First-principles data

Mg3InGaO6 [R3m] by DFT-r2SCAN -> ion-clamped dielectric constant 3.33, ε$_{ion}$ 5.11, RI 1.82, birefringence magnitude 0.053, reflectance in the transparent region below the gap 0.085, clamped-ion polarisability 13.5 Å³ per formula unit
BaSm2O4 [Pnma] by r2SCANh -> ion-clamped dielectric constant 3.97, frequency of the lowest-lying optic mode at the zone centre 49 cm^-1, highest zone-centre phonon wavenumber with the longitudinal-optical (LO) correction 583 cm^-1
Ba4CaMn2MoO12 [R3m] by r2SCAN+U and HSE06 -> ion-clamped dielectric constant 4.19, ε$_{ion}$ 18.0, RI 2.05, birefringence magnitude 0.148, reflectance in the transparent region below the gap 0.118, clamped-ion polarisability 35.4 Å³ per formula unit
Ca1 La2 O6 V1 [P2$_1$/c] by r2SCAN+U and HSE06 -> ion-clamped dielectric constant 4.49, ε$_{ion}$ 23.9, RI 2.12, birefringence magnitude 0.084, reflectance in the transparent region below the gap 0.129, clamped-ion polarisability 17.2 Å³ per formula unit
Sr2GaTaO6 [I4/m] by DFT-r2SCAN -> ion-clamped dielectric constant 4.17, ε$_{ion}$ 22.3, RI 2.04, birefringence magnitude 0.009, reflectance in the transparent region below the gap 0.117, clamped-ion polarisability 15.0 Å³ per formula unit
O7 Pr3 Ta1 [Cmcm] by DFT-r2SCAN (remark: has imaginary modes) -> ion-clamped dielectric constant 4.47, RI 2.11, birefringence magnitude 0.019, reflectance in the transparent region below the gap 0.128, clamped-ion polarisability 20.7 Å³ per formula unit, maximum polar-mode LO frequency ω$_{LO}$ 700 cm^-1
Ba1 Mg1 Sn1 Te3 [P2$_1$/m] by r2SCAN and r2SCAN+rVV10 -> ion-clamped dielectric constant 7.75, ε$_{ion}$ 12.3, RI 2.78, birefringence magnitude 0.429, reflectance in the transparent region below the gap 0.222, clamped-ion polarisability 36.5 Å³ per formula unit
CoPS [Pca21] by DFT-HSE06 -> ion-clamped dielectric constant 13.3, RI 3.65, birefringence magnitude 0.048, reflectance in the transparent region below the gap 0.325, clamped-ion polarisability 7.58 Å³ per formula unit
F6 Mn1 Si1 [R-3] by r2SCAN+U and HSE06 -> ion-clamped dielectric constant 2.01, ε$_{ion}$ 3.31, RI 1.42, birefringence magnitude 0.006, reflectance in the transparent region below the gap 0.030, clamped-ion polarisability 5.73 Å³ per formula unit
cubic diamond (C) by DFT-r2SCAN -> ion-clamped dielectric constant 5.78, ε$_{ion}$ 0.00, RI 2.40, birefringence magnitude 0.000, reflectance in the transparent region below the gap 0.170, clamped-ion polarisability 0.83 Å³ per formula unit [experiment: electronic permittivity 5.66 (diamond, square of optical refractive index), refractive index 2.42 (diamond, average index); C (graphite, P63/mmc): size of the birefringence 0.5 (single crystal)]
SrCl$_2$·2H$_2$O [C2/c] by DFT-HSE06 -> ion-clamped dielectric constant 2.67, RI 1.63, birefringence magnitude 0.066, reflectance in the transparent region below the gap 0.058, clamped-ion polarisability 10.0 Å³ per formula unit [experiment: refractive index 1.594 (at 589 nm)]
F3 Pu1 [P6$_3$/mmc] by r2SCAN and HSE06 -> ion-clamped dielectric constant 2.88, ε$_{ion}$ 9.72, RI 1.70, birefringence magnitude 0.029, reflectance in the transparent region below the gap 0.067, clamped-ion polarisability 4.81 Å³ per formula unit [experiment: F3 Pu1 (P-3c1): refractive index 1.685 (at 589 nm, along c)]
Ba2 Cu2 Se5 U1 [C2/m] by r2SCAN+rVV10 and PBEsol+U -> ion-clamped dielectric constant 8.54, RI 2.92, birefringence magnitude 0.303, reflectance in the transparent region below the gap 0.240, clamped-ion polarisability 44.1 Å³ per formula unit
F3 Ga2 O9 P3 [P6$_3$/m] by DFT-r2SCAN -> ion-clamped dielectric constant 2.42, ε$_{ion}$ 3.08, RI 1.56, birefringence magnitude 0.036, reflectance in the transparent region below the gap 0.047, clamped-ion polarisability 16.4 Å³ per formula unit
K1 Na1 Nb1 Nd1 O5 [P4/nmm] by DFT-r2SCAN -> ion-clamped dielectric constant 3.37, ε$_{ion}$ 9.56, RI 1.84, birefringence magnitude 0.059, reflectance in the transparent region below the gap 0.087, clamped-ion polarisability 14.3 Å³ per formula unit
Cu2 Fe2 O5 Se2 Sr3 [I4/mmm] by r2SCAN and PBEsol+U -> ion-clamped dielectric constant 7.77, ε$_{ion}$ 16.6, RI 2.79, birefringence magnitude 0.028, reflectance in the transparent region below the gap 0.223, clamped-ion polarisability 34.9 Å³ per formula unit
Cu1 Ge2 O7 Sr2 [P-42$_1$m] by r2SCAN and HSE06 -> ion-clamped dielectric constant 3.04, RI 1.74, birefringence magnitude 0.050, reflectance in the transparent region below the gap 0.073, clamped-ion polarisability 17.3 Å³ per formula unit, maximum polar-mode LO frequency ω$_{LO}$ 849 cm^-1
Au1 Ge4 K3 [Pmmn] by DFT-r2SCAN -> ion-clamped dielectric constant 8.77, ε$_{ion}$ 4.12, RI 2.96, birefringence magnitude 1.478, reflectance in the transparent region below the gap 0.245, clamped-ion polarisability 41.9 Å³ per formula unit
LaAgW2O8 [P-1] by DFT-r2SCAN -> ion-clamped dielectric constant 4.60, RI 2.14, birefringence magnitude 0.197, reflectance in the transparent region below the gap 0.132, clamped-ion polarisability 21.6 Å³ per formula unit, maximum polar-mode LO frequency ω$_{LO}$ 917 cm^-1
F1 La3 N4 Si1 [Pnma] by DFT-r2SCAN -> ion-clamped dielectric constant 6.47, ε$_{ion}$ 23.3, RI 2.54, birefringence magnitude 0.095, reflectance in the transparent region below the gap 0.190, clamped-ion polarisability 20.4 Å³ per formula unit
Ho1 O6 Rh1 Sr3 [R-3c] by DFT-HSE06 -> ion-clamped dielectric constant 4.11, RI 2.03, birefringence magnitude 0.162, reflectance in the transparent region below the gap 0.115, clamped-ion polarisability 18.9 Å³ per formula unit
Ca4CuP3 [P63/mmc] by DFT-r2SCAN -> ion-clamped dielectric constant 8.29, ε$_{ion}$ 8.19, RI 2.88, birefringence magnitude 0.161, reflectance in the transparent region below the gap 0.235, clamped-ion polarisability 31.6 Å³ per formula unit
Be1 Cs2 F4 [Pnma] by DFT-r2SCAN -> ion-clamped dielectric constant 2.18, ε$_{ion}$ 4.54, RI 1.48, birefringence magnitude 0.001, reflectance in the transparent region below the gap 0.037, clamped-ion polarisability 8.99 Å³ per formula unit
chalcopyrite GaAlAs$_2$ by DFT-r2SCAN -> ion-clamped dielectric constant 9.65, ε$_{ion}$ 2.02, RI 3.11, birefringence magnitude 0.002, reflectance in the transparent region below the gap 0.263, clamped-ion polarisability 16.2 Å³ per formula unit
O8 Te3 Zn2 [C2/c] by DFT-HSE06 -> ion-clamped dielectric constant 3.85, RI 1.96, birefringence magnitude 0.239, reflectance in the transparent region below the gap 0.105, clamped-ion polarisability 22.4 Å³ per formula unit
Al1 Cu1 S4 Sn1 [Imma] by DFT-r2SCAN -> ion-clamped dielectric constant 8.07, ε$_{ion}$ 4.60, RI 2.84, birefringence magnitude 0.098, reflectance in the transparent region below the gap 0.230, clamped-ion polarisability 22.3 Å³ per formula unit
Ba2 In1 La1 S5 [Cmc2$_1$] by r2SCAN and r2SCAN+rVV10 -> ion-clamped dielectric constant 5.44, ε$_{ion}$ 8.85, RI 2.33, birefringence magnitude 0.074, reflectance in the transparent region below the gap 0.160, clamped-ion polarisability 35.3 Å³ per formula unit
O7 Pd2 Sc2 [Fd-3m] by DFT-HSE06 -> ion-clamped dielectric constant 7.21, RI 2.68, birefringence magnitude 0.000, reflectance in the transparent region below the gap 0.209, clamped-ion polarisability 19.0 Å³ per formula unit
O5 Ta2 [Cmcm] by DFT-HSE06 -> ion-clamped dielectric constant 3.84, RI 1.96, birefringence magnitude 0.034, reflectance in the transparent region below the gap 0.105, clamped-ion polarisability 11.4 Å³ per formula unit [experiment: O5 Ta2 (phase not stated): electronic permittivity 4.8, refractive index 2.24 (single crystal, at 514.5 nm)]
O7 Sr1 V2 Zn1 [P2$_1$/c] by r2SCAN+U -> ion-clamped dielectric constant 3.76, frequency of the lowest-lying optic mode at the zone centre 41 cm^-1, highest zone-centre phonon wavenumber with the longitudinal-optical (LO) correction 1002 cm^-1, wavenumber of the lowest infrared-active vibration 41 cm^-1, birefringence Δn at zero frequency 0.507
β-SrCN$_2$ by DFT-HSE06 -> ion-clamped dielectric constant 2.96, RI 1.72, birefringence magnitude 0.415, reflectance in the transparent region below the gap 0.070, clamped-ion polarisability 6.48 Å³ per formula unit
Cs2 F6 Pd1 [Fm-3m] by DFT-r2SCAN -> ion-clamped dielectric constant 2.28, ε$_{ion}$ 2.64, RI 1.51, birefringence magnitude 0.000, reflectance in the transparent region below the gap 0.041, clamped-ion polarisability 13.0 Å³ per formula unit